According to r2SCAN+U, CaFe<sub>3</sub>O<sub>13</sub>P<sub>3</sub> (P2<sub>1</sub>/m) has a m<sub>h</sub>* (∥ b) of 1.2 mₑ and a m<sub>h</sub>* (2° from a*) of 30 mₑ.